Compound	Space group	Functional	Result
Sr3AlSbO7	I4mm, tetragonal	r2SCAN shifted to the HSE06 gap	refractive index n (λ → ∞) 1.86; clamped-ion dielectric permittivity ε(∞) 3.44; RI at 589 nm 1.89; birefringence Δn at long wavelengths 0.044; birefringence (λ = 589 nm) 0.051; ν_d 38
LaYS3	Pnma, orthorhombic	r2SCAN shifted to the HSE06 gap	refractive index n (λ → ∞) 2.59; clamped-ion dielectric permittivity ε(∞) 6.73; RI at 589 nm 2.81; birefringence Δn at long wavelengths 0.039; birefringence (λ = 589 nm) 0.054; direct-transition absorption onset at α = 1 × 10⁴ cm⁻¹ 2.46 eV
C10H8O4N6	P-1	r2SCAN+rVV10 shifted to the HSE06 gap	refractive index n (λ → ∞) 1.83; clamped-ion dielectric permittivity ε(∞) 3.34; RI at 589 nm 1.90; birefringence Δn at long wavelengths 0.578; birefringence (λ = 589 nm) 0.703; ν_d 14
Ti3Sn2O10	Cmm2, orthorhombic	r2SCAN shifted to the HSE06 gap	refractive index n (λ → ∞) 2.22; clamped-ion dielectric permittivity ε(∞) 4.94; RI at 589 nm 2.30; birefringence Δn at long wavelengths 0.158; birefringence (λ = 589 nm) 0.167; ν_d 21